Computed values

When rock-salt ZnO is calculated with optB88-vdW, the unit cell volume is 80.01 Å³ and the number of formula units Z is 4.

We ran DFT-r2SCAN on La₂₃MoO₂₆(O₂)₁₁ (#6) and found that its unit cell volume is 1108 Å³ and its number of atoms in the cell is 72.

When intermetallic Sr₃Ag₃Cd₂ (#63) is calculated with DFT-r2SCAN, the unit-cell volume is 914.6 Å³ and the number of formula units Z is 4.

When Rb (Fddd) is calculated with DFT-r2SCAN, the unit cell volume (16 atoms) is 1556 Å³.

We ran DFT-PBE on vacancy-ordered double perovskite Cs₂PdCl₆ (#225) and found that its volume of the conventional unit cell (36 atoms) is 1173 Å³.

We ran SevenNet-l3i5 (machine-learned potential) on intermetallic Cr₃Pt (#221) and found that its unit cell volume (4 atoms) is 51.53 Å³.

When AuSn (P21/m) is calculated with DFT-HSE06, the conventional cell volume (4 atoms) is 87.98 Å³ and the volume per atom is 22.00 Å³.

We ran DFT-r2SCAN on ScAgSe2 (R3m) and found that its unit cell volume (hexagonal axes, 12 atoms) is 285.4 Å³.